## V5Se4 [I4/m], on the lattice of Ta5Se4
PBEsol+DMFT results
Sommerfeld coefficient: 33.021 mJ/(mol K²)

## CaNiGe₂ [Cmcm]
PBEsol+DMFT results
Sommerfeld coefficient: 4.064 mJ/(mol K²)